Q: What does vdW-DF3-opt2 give for BaCa₇Br₈F₈ [P4mm, no. 99]?
A: The conventional cell volume is 487.4 Å³ and the number of atoms in the cell is 24.

Q: What does r2SCAN+rVV10 give for Zr₂Si [I4/mcm, no. 140]?
A: The conventional cell volume (12 atoms) is 231.1 Å³.

Task: estimate the DFT (r2SCAN) result for La₈Mg₃ [C2/m, no. 12].
Answer: conventional cell volume 760.5 Å³ and number of formula units Z 2

Task: estimate the r2SCAN+rVV10 result for MoB₂S₄ [P3, no. 143].
Answer: conventional cell volume (Z = 7) 791.3 Å³